Simulation summary

DFT-HSE06 gives In substituting for Sn in AuAg2Sn (space group P4/mmm) (1 in 8) (remark: doubtful: it includes the strain energy of another functional's geometry) a substitutional energy of -0.27 eV.
r²SCAN+U gives CaIn2O4 (space group Fd-3m) a compression modulus of 136 GPa.
r²SCAN with spin-orbit coupling, self-consistent gives La5Mn3N8 (space group P4/mmm) a K (self-consistent r2SCAN+SOC) of 0.18 MJ/m³ and a MAE per magnetic atom (r2SCAN, self-consistent) of 0.090 meV.
r²SCAN+rVV10 shifted to the HSE06 gap gives KHfSe2F (space group P21/m) a zero-frequency electronic refractive index of 2.32, an electronic dielectric constant of 5.39, a n(589 nm) of 2.61, a double refraction at long wavelengths of 0.572, a Δn(589 nm) of 1.007 and an energy at which direct absorption first reaches 1 per micrometre of 2.46 eV.
r²SCAN+U gives monoclinic BaMnAlF₇ (space group C2/c, No. 15) an electron m* at 11° relative to the a–b plane normal of 0.55 m₀, an effective mass of electrons along the crystallographic b axis of 0.56 m₀ and an electron effective mass at 11° from the a axis of 0.58 m₀.
r²SCAN+rVV10 with HSE06 band edges predicts that an AlInN₂(100) [wurtzite (11-20)]/AgCl(110) heterostructure, coincidence cell 3 has a valence band step from AgCl to AlInN₂ of 0.800 eV and a conduction band step from AgCl to AlInN₂ of 0.956 eV.
r²SCAN+U shifted to the HSE06 gap predicts that monoclinic Mn₅Cr₃O₁₆ (space group Cm, No. 8) has a theoretical onset energy in excess of the band gap E_g of 0.40 eV, an energy at which direct absorption first reaches 10 per micrometre of 2.78 eV, an α_direct at λ = 589 nm of 0.00 per μm and an ideal solar cell efficiency η (thickness L = 0.5 μm, direct absorption) of 12.6 %.
r²SCAN+U predicts that rhombohedral NiHfF₆ (space group R-3, No. 148) has a theoretical smallest valence-to-conduction band separation at the same k-point of 5.54 eV and a theoretical E_gap with SO coupling of 5.49 eV.
LDA (VWN) gives SiSe2 (space group P-3m1) (+1.5% biaxial strain in the (0001) plane) a CBM effective mass of 0.31 m₀.
DFT-r2SCAN gives rhombohedral SrBi₂SnO₆ (space group R3, No. 146) an in-plane (ab) electron effective mass of 1.6 m₀ and an electron effective mass along c of 0.84 m₀.
DFT-HSE06 gives rhombohedral RuCo₂Ni₂Si₁₀ (space group R3m, No. 160) (3 GPa) a cell volume per atom of 12.8 Å³/atom.
EAM (force field) predicts that tetragonal Zr₅Ni₃ (space group P4/mmm, No. 123) has a polycrystalline shear modulus in the Voigt-Reuss-Hill approximation of 46.20 GPa, a Young's modulus E in the Hill approximation of 122.6 GPa, a single-crystal elastic constant C11 of 152.6 GPa, a single-crystal elastic constant C12 of 91.45 GPa, a single-crystal elastic constant C13 of 105.4 GPa and a single-crystal elastic constant C33 of 158.9 GPa.
r²SCAN+rVV10 shifted to the HSE06 gap gives RbIn2PuBr6 (space group P1) a zero-frequency electronic refractive index of 1.88, an electronic dielectric constant of 3.53, a n(589 nm) of 1.93, a double refraction at long wavelengths of 0.031, a Δn(589 nm) of 0.035 and a V-number of 23.
DFT-r2SCAN gives BaIn3Ga (space group Cmcm) a lightness (L*) of 82, a CIE a* of -2, a colour coordinate b* of -5 and a C* of 5.
dielectric-dependent PBE0 gives a GaN channel with an a-Lu₀.₉Hf₀.₁O₁.₅₅ dielectric (remark: a learned potential made the glass) a theoretical electronic band gap of the insulating layer of 5.819 eV.
r²SCAN+U predicts that the (010) surface plane of orthorhombic WO(PO₄) (space group Pna2₁, No. 33) (top layer O₂P, then O) has an on-site magnetic moment μ of the outermost W atoms of 0.00 Bohr magnetons.
DFT-r2SCAN predicts that triclinic ZnV₂Te₂O₁₀ (space group P-1, No. 2) has a root-mean-square displacement of zinc atoms along a at 298 K of 0.089 angstrom, a root-mean-square displacement of zinc atoms along b at 298 K of 0.093 angstrom, a Zn c-axis RMS displacement at 298 K of 0.082 angstrom, a root-mean-square displacement of vanadium atoms along a at 298 K of 0.076 angstrom, a root-mean-square displacement of vanadium atoms along b at 298 K of 0.070 angstrom and a V c-axis RMS displacement at 298 K of 0.072 angstrom.
r²SCAN+U predicts that monoclinic GdV(PO₄)₂ (space group C2, No. 5) has an energy above the ground-state hull of 32 meV/atom and a crystal density of 4.62 g/cm3.
r²SCAN+U predicts that Mg14CoMnO16 (space group P4/mmm) has a principal component of the electric field gradient at the cobalt site of 10.7 ×10²¹ V/m², a Co quadrupolar asymmetry parameter η_Q of 0.07, a Co quadrupolar coupling magnitude of 109 MHz, a highest-frequency Co NQR line of 23.3 MHz, a principal component of the electric field gradient at the manganese site of -1.86 ×10²¹ V/m² and a Mn quadrupolar asymmetry parameter η_Q of 0.00.
DFT (LDA) gives monoclinic Al₂STeSe (space group Cc, No. 9) a cell volume per atom of 25.0 Å³/atom.
PET-OMat-S (machine-learned potential) predicts that NiPd2CuSn2 (space group Immm) has a formation enthalpy of -0.27 eV per atom.
r²SCAN+rVV10 predicts that tetragonal Mg₄MnTe₄Se (space group I-4, No. 82) has an average on-site harmonic force constant for magnesium of 83 N/m, an average on-site harmonic force constant for manganese of 92 N/m, an average on-site harmonic force constant for tellurium of 97 N/m and an average on-site harmonic force constant for selenium of 105 N/m.
DFT-HSE06 predicts that hexagonal InPbSb (space group P6₃mc, No. 186) has a theoretical band gap of 0.00 eV.
r²SCAN+rVV10 gives tetragonal ordered Cd₀.₅Zn₀.₅S (space group P-4m2, No. 115) a crystal density of 4.56 g/cm3, a formation energy with respect to competing phases of 18 meV/atom and a cohesive energy of 3.15 eV per atom.
DFT-HSE06 predicts that triclinic Ba₂Cu₄Te₄O₁₁Cl₄ (space group P-1, No. 2) has a theoretical band gap of 2.50 eV.
DFT-r2SCAN gives tetragonal CaLaPd₅Ge₂ (space group P4/mmm, No. 123) a formation enthalpy of -0.78 eV per atom.
DFT-r2SCAN predicts that NiInSe2 (space group Cc) has a Ni 3d electron count per atom (filled states) of 8.8, a Ni 3d-band center vs. E_F (occupied states) of -1.99 eV, an In 5s electron count per atom (filled states) of 1.1, an In 5s-band center vs. E_F (occupied states) of -6.63 eV, an In 5p electron count per atom (filled states) of 1.5 and a Se 4p electron count per atom (filled states) of 4.6.
DFT-HSE06 gives orthorhombic MnRh₂IrO₈ (space group Cmmm, No. 65) a magnitude of the largest Mn magnetic moment within atomic spheres of 2.67 Bohr magnetons, a magnitude of the largest Ir magnetic moment within atomic spheres of 0.64 Bohr magnetons, a magnitude of the largest Rh magnetic moment within atomic spheres of 0.37 Bohr magnetons and a magnitude of the largest O magnetic moment within atomic spheres of 0.22 Bohr magnetons.
DFT-r2SCAN predicts that rhombohedral Ba₂Pd₆SnAs (space group R-3m, No. 166) has a reflectivity for light of wavelength 450 nm of 50 %, a reflectivity for light of wavelength 550 nm of 49 %, a reflectivity for light of wavelength 633 nm of 49 % and a reflectivity for light of wavelength 650 nm of 49 %.
r²SCAN+rVV10 gives monoclinic K₂C₄O₂S₂·2H₂O (space group P2₁/c, No. 14) an electron effective mass along c of 0.26 m₀ and an effective mass of electrons along the crystallographic b axis of 1.4 m₀.
DFT-HSE06 predicts that rhombohedral Rb₂BiCu₃F₁₂ (space group R-3m, No. 166) has a theoretical spin-resolved band gap (one channel) of 5.20 eV.
DFT-r2SCAN gives monoclinic TeSe₂O₆ (space group P2₁/c, No. 14) an effective mass of electrons along the crystallographic b axis of 0.27 m₀, an electron effective mass at 20° from the normal to the bc plane of 0.39 m₀ and an electron effective mass at 20° from the c axis of 1.2 m₀.